First-principles data

1. BaLaFe4O7 (I-4): HSE06 (remark: another spin order may be lower) net magnetisation per formula unit 17.00 μ_B
2. UKO$_{3}$ (#221): r2SCANh (remark: other calculations of this phase find no net moment) net magnetic moment 1.0 μB/formula unit